Calculated properties

Compound	Space group	Functional	Remark	Result
Rh2Ni3	I4/mmm	WC	-	magnetic moment 3.41 μB per formula unit
CaMnN	P4_2/mmc	DFT-r2SCAN	-	magnetic moment 0.00 μB/formula unit
Cu2VO3(PO4)	Cm	DFT-r2SCAN	-	total spin moment per formula unit 0.00 μB
FePt5Zn4	P4/mmm	optB88-vdW	another spin order may be lower	net magnetic moment 3.48 μB per formula unit
Ba2Ir3Si5	Ibam	DFT-r2SCAN	-	total spin moment 0.00 μB/formula unit
BaZnAsH	P4/nmm	DFT-r2SCAN	-	magnetic moment per formula unit 0.00 μB
Na3NdBr6	R-3	r2SCAN+rVV10	4f moments left out	total spin moment 0.00 μB per formula unit
MnAs2O4	P4_2/mbc	r2SCAN+U	-	total magnetic moment per formula unit 0.00 μB